CsFeSiO4 in P63 was studied in PBE, where its energy above the lowest-energy combination of other phases equals -21 meV/atom. CuSi4P3 in Pmm2 was studied in PBEsol, Reuss's bound at 300 K, where its PBEsol-calculated K_Reuss at 300 K equals 97.9 GPa. Within PBEsol, a neutral Bi vacancy (site 1 of 2) in a sheet of GeBi2Te4 (under +1% of biaxial strain in its plane, 28-atom cell, from the pure elements) is found to have a defect formation enthalpy ΔHf of 1.53 eV. Within PBE, rock salt cadmium sulphide is found to have an energy difference ΔE with respect to the zincblende phase of 140.0 meV/atom.